Task: estimate the r2SCAN result for Sc2TiO5 in Cmc21.
Answer: fixed-lattice dE_VBM/dT at 300 K 0.25 meV/K, fixed-lattice zero-point renormalisation of the valence band edge 271 meV and valence band edge shift at 300 K (fixed lattice) 306 meV

Task: estimate the r2SCAN result for Cu2CdSiS4 in Pmn21.
Answer: fixed-lattice dE_VBM/dT at 300 K 0.04 meV/K, fixed-lattice zero-point renormalisation of the valence band edge 31 meV and valence band edge shift at 300 K (fixed lattice) 35 meV

Q: What does r2SCAN give for clinosafflorite (CoAs2) (remark: By 300 K the gap moves by over half of itself, which is too much for a theory of second order)?
A: The fixed-lattice dE_VBM/dT at 300 K is 0.15 meV/K, the fixed-lattice zero-point renormalisation of the valence band edge is 29 meV and the valence band edge shift at 300 K (fixed lattice) is 58 meV.